Simulation summary

Q: What does DFT (r2SCAN) give for monoclinic La4Si2Bi [Cc]?
A: The cell volume V is 865.2 Å³ and the number of atoms in the cell is 28.

Task: estimate the r2SCAN+U result for trigonal Ca2TiF6 [P-3m1].
Answer: cell volume V (Z = 8) 918.0 Å³

Task: estimate the WC result for HfCr2 [Fd-3m].
Answer: cell volume V (Z = 8) 345.9 Å³ and volume per atom 14.41 Å³

Q: What does PET-OMAD-S (machine-learned potential) give for NbPt [Pm-3m]?
A: The cell volume V is 33.10 Å³ and the number of formula units Z is 1.